Simulation summary

Calculations on O4SbY in No. 14 with MACE-MPA-0 (machine-learned potential) yield a formation energy of -2.5 eV/atom.